According to r²SCAN, Pd₂Ag₂Zn (I4/mmm, tetragonal) has a unit-cell volume of 154.3 Å³ and a number of formula units Z of 2.
According to r2SCAN+rVV10, HgHfF₆ (P6̄, hexagonal) has a unit-cell volume of 101.8 Å³ and a number of formula units Z of 1.